Computed values

HSE06+SOC predicts that electrons as charge carriers in cesium tetrafluoroaurate in No. 71 has a Seebeck coefficient at 900 K (doping 1e+18 per cm³) of -790 μV/K, a Seebeck coefficient at 900 K (doping 1e+19 per cm³) of -591 μV/K, a Seebeck coefficient at 900 K (doping 1e+20 per cm³) of -392 μV/K and a Seebeck coefficient at 900 K (doping 1e+21 per cm³) of -190 μV/K. r2SCAN+SOC gives electrons as charge carriers in SiAsTe3 in No. 148 (remark: The undoped crystal's own electrons and holes change the coefficient by 10 μV/K or more up to 10¹⁹ per cm³ at 900 K, and the second set's often at heavier doping and lower temperature too. Those values hang on the gap, and on giving electrons and holes the same relaxation time. r2SCAN usually makes a gap too narrow. HSE06 gives these bands a gap of 0.89 eV) a Seebeck coefficient at 900 K (doping 1e+18 per cm³) of -218 μV/K, a Seebeck coefficient at 900 K (doping 1e+19 per cm³) of -408 μV/K, a Seebeck coefficient at 900 K (doping 1e+20 per cm³) of -248 μV/K and a Seebeck coefficient at 900 K (doping 1e+21 per cm³) of -98 μV/K. HSE06+SOC gives p-type carriers in BaAl4Sb2O12 in No. 87 a Seebeck coefficient at 900 K (doping 1e+18 per cm³) of 716 μV/K, a Seebeck coefficient at 900 K (doping 1e+19 per cm³) of 518 μV/K, a Seebeck coefficient at 900 K (doping 1e+20 per cm³) of 321 μV/K and a Seebeck coefficient at 900 K (doping 1e+21 per cm³) of 134 μV/K. HSE06+SOC predicts that electrons in rock-salt MgS in Fm-3m has a Seebeck coefficient at 900 K (doping 1e+18 per cm³) of -597 μV/K, a Seebeck coefficient at 900 K (doping 1e+19 per cm³) of -400 μV/K, a Seebeck coefficient at 900 K (doping 1e+20 per cm³) of -210 μV/K and a Seebeck coefficient at 900 K (doping 1e+21 per cm³) of -71 μV/K. r2SCAN+SOC gives p-type carriers in sodium tetratungstate in No. 12 a Seebeck coefficient at 900 K (doping 1e+18 per cm³) of 789 μV/K, a Seebeck coefficient at 900 K (doping 1e+19 per cm³) of 592 μV/K, a Seebeck coefficient at 900 K (doping 1e+20 per cm³) of 394 μV/K and a Seebeck coefficient at 900 K (doping 1e+21 per cm³) of 196 μV/K. HSE06+SOC predicts that electrons as charge carriers in Y2ZnS4 thiospinel has a Seebeck coefficient at 900 K (doping 1e+18 per cm³) of -474 μV/K, a Seebeck coefficient at 900 K (doping 1e+19 per cm³) of -279 μV/K and a Seebeck coefficient at 900 K (doping 1e+20 per cm³) of -114 μV/K. HSE06+SOC gives holes in CaBiCuS3 in P21/m a Seebeck coefficient at 900 K (doping 1e+18 per cm³) of 644 μV/K, a Seebeck coefficient at 900 K (doping 1e+19 per cm³) of 499 μV/K, a Seebeck coefficient at 900 K (doping 1e+20 per cm³) of 300 μV/K and a Seebeck coefficient at 900 K (doping 1e+21 per cm³) of 100 μV/K. HSE06+SOC predicts that electrons as charge carriers in P2Te2O9 in No. 9 (remark: The electrons are so heavy that they may hop rather than move in bands, which the calculation assumes) has a Seebeck coefficient at 900 K (doping 1e+18 per cm³) of -780 μV/K, a Seebeck coefficient at 900 K (doping 1e+19 per cm³) of -582 μV/K, a Seebeck coefficient at 900 K (doping 1e+20 per cm³) of -383 μV/K and a Seebeck coefficient at 900 K (doping 1e+21 per cm³) of -182 μV/K. HSE06+SOC predicts that electrons as charge carriers in BaZnGe in No. 194 has a Seebeck coefficient at 900 K (doping 1e+18 per cm³) of -1 μV/K and a Seebeck coefficient at 900 K (doping 1e+21 per cm³) of -32 μV/K. r2SCAN+SOC predicts that p-type carriers in barium pyrovanadate in No. 2 (remark: The holes are so heavy that they may hop rather than move in bands, which the calculation assumes) has a Seebeck coefficient at 900 K (doping 1e+18 per cm³) of 796 μV/K, a Seebeck coefficient at 900 K (doping 1e+19 per cm³) of 598 μV/K, a Seebeck coefficient at 900 K (doping 1e+20 per cm³) of 399 μV/K and a Seebeck coefficient at 900 K (doping 1e+21 per cm³) of 200 μV/K. HSE06+SOC predicts that p-type carriers in SrNb8O14 in No. 55 has a Seebeck coefficient at 900 K (doping 1e+18 per cm³) of -366 μV/K, a Seebeck coefficient at 900 K (doping 1e+19 per cm³) of 299 μV/K, a Seebeck coefficient at 900 K (doping 1e+20 per cm³) of 410 μV/K and a Seebeck coefficient at 900 K (doping 1e+21 per cm³) of 213 μV/K. r2SCAN+SOC gives electrons in pyrochlore Sc2Si2O7 in Fd-3m a Seebeck coefficient at 900 K (doping 1e+18 per cm³) of -920 μV/K, a Seebeck coefficient at 900 K (doping 1e+19 per cm³) of -722 μV/K, a Seebeck coefficient at 900 K (doping 1e+20 per cm³) of -523 μV/K and a Seebeck coefficient at 900 K (doping 1e+21 per cm³) of -325 μV/K. r2SCAN+SOC predicts that p-type carriers in alpha'-strontium orthosilicate has a Seebeck coefficient at 900 K (doping 1e+18 per cm³) of 823 μV/K, a Seebeck coefficient at 900 K (doping 1e+19 per cm³) of 625 μV/K, a Seebeck coefficient at 900 K (doping 1e+20 per cm³) of 427 μV/K and a Seebeck coefficient at 900 K (doping 1e+21 per cm³) of 233 μV/K. HSE06+SOC gives p-type carriers in Na2OsO4 in No. 189 a Seebeck coefficient at 900 K (doping 1e+18 per cm³) of 824 μV/K, a Seebeck coefficient at 900 K (doping 1e+19 per cm³) of 626 μV/K, a Seebeck coefficient at 900 K (doping 1e+20 per cm³) of 427 μV/K and a Seebeck coefficient at 900 K (doping 1e+21 per cm³) of 230 μV/K. HSE06+SOC predicts that p-type carriers in barium zirconium silicate in No. 188 has a Seebeck coefficient at 900 K (doping 1e+18 per cm³) of 795 μV/K, a Seebeck coefficient at 900 K (doping 1e+19 per cm³) of 596 μV/K, a Seebeck coefficient at 900 K (doping 1e+20 per cm³) of 398 μV/K and a Seebeck coefficient at 900 K (doping 1e+21 per cm³) of 199 μV/K. r2SCAN+U+SOC gives p-type carriers in CdI2-type nickel dioxide (remark: The undoped crystal's own electrons and holes change the coefficient by 10 μV/K or more up to 10¹⁸ per cm³ at 900 K, and the second set's often at heavier doping and lower temperature too. Those values hang on the gap, and on giving electrons and holes the same relaxation time. HSE06 gives these bands a gap of 2.48 eV) a Seebeck coefficient at 900 K (doping 1e+18 per cm³) of 816 μV/K, a Seebeck coefficient at 900 K (doping 1e+19 per cm³) of 688 μV/K, a Seebeck coefficient at 900 K (doping 1e+20 per cm³) of 490 μV/K and a Seebeck coefficient at 900 K (doping 1e+21 per cm³) of 292 μV/K.